Q: What does r²SCAN with HSE06 band edges give for the point defect C<sub>O</sub> in PbAs<sub>2</sub>O<sub>6</sub> [P-31m] (remark: further charges may be stable)?
A: The zero-phonon line (ZPL) for electron capture at q = +2 is 2.13 eV, the relaxation energy E<sub>rel</sub> (electron capture, initial charge +2) is 1.63 eV, the average phonon energy ⟨ħω⟩ for electron trapping at a defect of charge +2 is 102 meV and the classical nonradiative multiphonon (NMP) barrier for electron capture in charge state +2 is 0.04 eV.

Q: What does GGA-PBEsol give for Li<sub>6</sub>UO<sub>6</sub> [R-3m] (under uniaxial strain of +3% in the [1-100] direction) (remark: doubtful: two programs disagree under PBEsol)?
A: The wavenumber of the lowest-lying optical phonon at the Brillouin zone centre (negative if imaginary) is 35.30 1/cm.